Simulation summary

Q: What does EAM (force field) give for Al3Ni (space group Pm-3m)?
A: The cell volume V is 61.56 Å³ and the number of formula units Z is 1.

Q: What does DFT (PBEsol) give for AgInGa (space group #46)?
A: The cell volume V is 236.5 Å³, the number of atoms in the cell is 12 and the volume per atom is 19.71 Å³.

Task: estimate the DFT (r2SCAN) result for KGdS2 (space group #166).
Answer: cell volume V (hexagonal axes, Z = 3) 318.0 Å³ and volume per atom 26.50 Å³

Q: What does SevenNet-0 (machine-learned potential) give for stannite Cu2CdSnTe4?
A: The cell volume V is 496.8 Å³ and the number of formula units Z is 2.

Task: estimate the DFT (r2SCAN) result for AlAsO4 (space group #216).
Answer: cell volume V (Z = 4) 476.5 Å³ and volume per atom 19.85 Å³

Task: estimate the DFT (PBEsol) result for InAlGa2As2P2 (space group Pm).
Answer: cell volume V 181.2 Å³ and number of formula units Z 1

Q: What does DFT (r2SCAN) give for Hf2CuIn (space group I4/mmm)?
A: The cell volume V is 302.2 Å³ and the number of formula units Z is 4.

Q: What does MACE-MPA-0 (machine-learned potential) give for CrNi5 (space group #65)?
A: The cell volume V (Z = 2) is 132.7 Å³ and the volume per atom is 11.06 Å³.

Task: estimate the optB86b-vdW result for Pd3TeSe5 (space group #156).
Answer: cell volume V (Z = 1) 185.4 Å³ and volume per atom 20.60 Å³

Q: What does DFT-LDA give for RbCoSe2 (space group #119)?
A: The cell volume V is 188.2 Å³ and the number of formula units Z is 2.

Task: estimate the DFT (r2SCAN) result for Cs2MgAu4 (space group #62).
Answer: cell volume V 912.2 Å³ and number of formula units Z 4

Task: estimate the DFT (PBEsol) result for Ni (space group Fm-3m).
Answer: cell volume V 41.55 Å³ and number of atoms in the cell 4

Task: estimate the DFT (PBEsol) result for VFe8Pd3 (space group #47) (remark: doubtful).
Answer: cell volume V (Z = 1) 147.5 Å³

Task: estimate the PET-OMat-S (machine-learned potential) result for MnFe3Co2 (space group Cmmm).
Answer: cell volume V 137.9 Å³, number of formula units Z 2 and volume per atom 11.49 Å³

Task: estimate the PET-OMAD-S+D3(BJ) (machine-learned potential) result for PdP2 (space group #15).
Answer: cell volume V (12 atoms) 189.5 Å³

Task: estimate the DFT (r2SCAN) result for Fe36B11 (space group #6).
Answer: cell volume V 474.7 Å³ and number of atoms in the cell 47

Task: estimate the SevenNet-l3i5+D3(BJ) (machine-learned potential) result for wurtzite CuI.
Answer: cell volume V 105.8 Å³, number of formula units Z 2 and volume per atom 26.44 Å³

Task: estimate the DFT (r2SCAN) result for MgMoB3 (space group Cmcm).
Answer: cell volume V 191.6 Å³ and number of atoms in the cell 20

Q: What does PET-OMat-S (machine-learned potential) give for L12 Pt3Sn (space group #221)?
A: The cell volume V (4 atoms) is 66.89 Å³.

Task: estimate the DFT (r2SCAN) result for Cu18In9Ga8CmO36 (space group #164).
Answer: cell volume V (72 atoms) 905.8 Å³ and volume per atom 12.58 Å³

Q: What does SevenNet-0 (machine-learned potential) give for BaSrTiZrO6 (space group #47)?
A: The cell volume V is 138.9 Å³ and the number of atoms in the cell is 10.

Q: What does DFT (PBEsol) give for triclinic CuWO4 (remark: not the ground state)?
A: The cell volume V (12 atoms) is 132.7 Å³.

Q: What does PET-OMat-S (machine-learned potential) give for Ti3Pd3GeSi2 (space group #189)?
A: The cell volume V (Z = 1) is 138.3 Å³.

Task: estimate the DFT (r2SCAN) result for NbRuAs (space group #189).
Answer: cell volume V (Z = 3) 138.3 Å³